## Nd1 P2 Pd1 Rh1 [P4/nmm]
DFT-r2SCAN results
ρ: 8.12 g/cm³
energy relative to competing phases: -25 meV per atom
density of states at the Fermi energy: 0.33 per eV per atom

## Ag2 As2 Ba1 [I4/mmm]
DFT-r2SCAN results
spectral width of the hyperbolic region: 0.00 eV
chroma C*: 6
CIE 1976 lightness (L*): 72
CIELAB a*: 0.00
b*: 6
minimum plasma energy over polarizations: 2.27 eV

## TaNbMo2 [Fm-3m], on the lattice of TaWMo2
DFT-PBEsol results
mean nearest-neighbor separation: 2.743 Å
mean Nb-site bond distance (CN = 8): 2.743 Å

## Au1 Mn1 Zn1 [Pnma]
DFT-r2SCAN results
cell volume per atom: 16 Å³/atom

## Ag2 O4 Pd3 [P6/mmm]
DFT-HSE06 results
calculated minimum direct energy gap: 2.17 eV
ρ: 5.47 g/cm³
energy relative to competing phases: 129 meV per atom

## Be5 Ga2 Te8 [I-4m2]
DFT-HSE06 results
calculated minimum direct energy gap: 1.09 eV

## α-IrSn4
DFT-r2SCAN results
net spin moment: 0.0 μB per atom

## P1 Ru2 Sb1 [Pmn2_1], (100)-oriented surface, 4.7 Å thick layer
MACE-MPA-0 (machine-learned potential) results
γ_surf: 1.3 J/m²

## Pb1 Se1 [Cmcm]
r2SCAN with spin-orbit coupling results
E_inv (r2SCAN, negative for inverted bands): 1.76 eV

## Ba1 Nb2 O6 [C2/m]
r2SCAN+rVV10 results
remark: without LO-TO splitting
highest optical phonon frequency at Γ: 901 cm-1

## O6 Rh2 Sb1 Tl1 [C2/m]
r2SCAN+rVV10 results
modulus of elasticity in shear: 31 GPa
tensile modulus: 80 GPa

## Au2 Bi2 Li3 Na1 [Pm]
DFT-r2SCAN results
calculated band-gap energy: 0.0 eV

## Mo1 S8 W3 [Cm], ultrathin sheet, 2 ML
PBE+D3(BJ) results
cleavage energy: 0.6 J/m²

## Pt1 Sc1 Zn1 [Cmcm]
DFT-PBEsol results
smallest principal value of the phonon-limited resistivity tensor at 300 K: 9.17 uOhm cm
ratio of the largest to the smallest principal resistivity: 2.40
phonon-limited electrical resistivity at 77 K from the Ziman formula: 2.40 uOhm cm
phonon-limited TCR at 300 K: 0.359 % per K
Drude relaxation time at 300 K: 14.1 fs
Drude plasma frequency ω_p from PBEsol: 4.93 eV

## Be2 Hf1 Ni2 [I4/mmm]
DFT-r2SCAN results
cell volume per atom: 12 Å³/atom

## half-Heusler TiRhSn
DFT-r2SCAN results
ρ: 7.72 g/cm³
cohesive energy (E_coh): 5.09 eV atom⁻¹
density of states at the Fermi energy: 0.88 per eV per atom